Ti2Ga3 on a CdSe(0001) substrate
functional: r2SCAN with HSE06 band edges
remark: this method failed its lab check
electron Schottky barrier: -0.55 eV
hole Schottky barrier: 1.96 eV

NbRu(101)/BaSi2O5(100) stack
functional: r2SCAN+rVV10 with HSE06 band edges
remark: this method failed a lab check: a barrier's change between two metals on one substrate
electron Schottky barrier: 1.06 eV
hole Schottky barrier: 5.62 eV

PaN(110)/rhombohedral GeTe(11-20) stack
functional: r2SCAN+rVV10 with HSE06 band edges
remark: this method failed a lab check: a barrier's change between two metals on one substrate
electron Schottky barrier: 0.85 eV

In on a CdSe(10-10) substrate
functional: r2SCAN with HSE06 band edges
remark: this method failed a lab check: a barrier's change between two contacts on one III–V crystal; this method failed a lab check: a barrier's change between two nitrides or other such compounds on Si or Ge
electron Schottky barrier: -0.272 eV
hole Schottky barrier: 1.69 eV

ScAl3 on a 4H-SiC(0001) substrate
functional: r2SCAN with HSE06 band edges
remark: this method failed its lab check
electron Schottky barrier: 0.98 eV
hole Schottky barrier: 2.16 eV

Ga on a Si(111) substrate
functional: r2SCAN with HSE06 band edges
electron Schottky barrier: 0.79 eV
hole Schottky barrier: 0.33 eV
experiment: Ga on Si: Schottky barrier for electrons = 0.72 eV (C-V)

I4/mmm In(001) on P42/mnm SnO2(110)
functional: r2SCAN+rVV10 with HSE06 band edges
remark: this method failed a lab check: a barrier's change between two metals on one substrate
electron Schottky barrier: -0.37 eV
hole Schottky barrier: 3.23 eV

Sb2Te(0001)/Sr3GeO(010) stack
functional: r2SCAN+rVV10 with HSE06 band edges
remark: this method failed a lab check: a barrier's change between two metals on one substrate
electron Schottky barrier: 0.82 eV
hole Schottky barrier: -0.16 eV

La0.8Ta0.2O1.7/4H-SiC stack
functional: r2SCAN with hybrid band edges
remark: a learned potential made the glass; this method failed a lab check: barrier for electrons
conduction band discontinuity (La0.8Ta0.2O1.7 relative to 4H-SiC): 0.454 eV

VN(100)/MgAl2C2(10-11) stack, lattice match 3
functional: r2SCAN+rVV10 with HSE06 band edges
remark: this method failed a lab check: a barrier's change between two metals on one substrate
electron Schottky barrier: 1.77 eV
hole Schottky barrier: 0.757 eV

K on InAlAs2(110)
functional: r2SCAN with HSE06 band edges
remark: this method failed a lab check: a barrier's change between two contacts on one III–V crystal; this method failed a lab check: a barrier's change between two nitrides or other such compounds on Si or Ge
electron Schottky barrier: 0.24 eV
hole Schottky barrier: 1.12 eV

V2B3(010)/AlGaN2(010) [wurtzite (10-10)] stack
functional: r2SCAN+rVV10 with HSE06 band edges
remark: this method failed a lab check: a barrier's change between two metals on one substrate
electron Schottky barrier: 1.92 eV
hole Schottky barrier: 2.47 eV

Au(111)/CdCl2(0001) stack
functional: r2SCAN+rVV10 with HSE06 band edges
remark: this method failed a lab check: a barrier's change between two metals on one substrate
electron Schottky barrier: 0.861 eV
hole Schottky barrier: 4.00 eV

Ag(001) coating on Ga2O3(100) (β-gallia structure)
functional: r2SCAN+rVV10 with HSE06 band edges
electron Schottky barrier: 0.524 eV

I41/amd YSi2(001) on Fm-3m NaCl(100)
functional: r2SCAN+rVV10 with HSE06 band edges
remark: this method failed a lab check: a barrier's change between two metals on one substrate
electron Schottky barrier: 3.00 eV
hole Schottky barrier: 3.68 eV

tetragonal YSi2(001)/CaMg2Bi2(0001) stack
functional: r2SCAN+rVV10 with HSE06 band edges
remark: this method failed a lab check: a barrier's change between two metals on one substrate
electron Schottky barrier: 1.08 eV